DFT results

Within DFT-PBEsol, a neutral Sn vacancy (site 1 of 3) in Sn₅Ge₁₁ (tin germanide) (space group No. 25) (32-atom cell) is found to have an average DOS within approximately ±0.4 eV of the Fermi level of 0.228 states/eV per atom.